Simulation summary

tetragonal Ni2RhSc3 in P4/mmm
functional: PBEsol
theoretical bandgap energy: 0.00 eV

trigonal SiSb4Te7 in P-3m1, +2.4% biaxial strain in the (0001) plane, other dimensions held
functional: HSE06
theoretical bandgap energy: 0.58 eV

monoclinic AuSrBaO3 in C2/m
functional: HSE06
theoretical bandgap energy: 0.75 eV

K2NiF4-type AgCs2F4 in I4/mmm
functional: HSE06
theoretical bandgap energy: 0.32 eV
expt.: AgCs2F4 (phase not stated): optical gap = 2.2 eV (optical absorption)

tetragonal Ga3La2Mg in P4/mmm
functional: HSE06
theoretical bandgap energy: 0.00 eV

monoclinic CsCl2 in C2/m, on the lattice of CsBr2
functional: r²SCAN+D3(BJ)-ATM+SOC
theoretical bandgap energy: 2.85 eV

orthorhombic Co2TiScSb2 in Pmn21
functional: HSE06
theoretical bandgap energy: 0.00 eV

C15H12O2 in P21
functional: HSE06
theoretical bandgap energy: 4.89 eV

alpha-RuP4 in P21/c
functional: r2SCAN
theoretical bandgap energy: 0.95 eV
expt.: band gap = 0.38 eV (r, CdP4 type, powder, 300 to 500 K, thermal gap, twice the resistivity activation energy, resistivity vs temperature)

LT-Mo2ZrO8, -1% uniaxial strain along [001]
functional: PBEsol
theoretical bandgap energy: 3.13 eV

Na2Sc3Cl8 in Cm
functional: HSE06
theoretical bandgap energy: 1.51 eV

KClO2 in Cmcm
functional: HSE06
theoretical bandgap energy: 3.97 eV